With r2SCAN+rVV10, we obtain for amorphous Si25.7Al6.3Mg5.5Ca4.6O31.8N26.1 (remark: a learned potential made the glass) an average BEC of Al of 2.71 e, an average BEC of Ca of 2.44 e, an average BEC of Mg of 2.07 e, an average BEC of N of -2.24 e, an average BEC of O of -1.90 e and an average BEC of Si of 3.09 e.